## Ca4PtAu (No. 123)
r2SCAN meta-GGA results
volume of the conventional unit cell: 176.1 Å³
number of atoms in the cell: 6

## NaBiAsBr (No. 160)
SevenNet-0+D3(BJ) (machine-learned potential) results
conventional cell volume (hexagonal axes, Z = 3): 334.3 Å³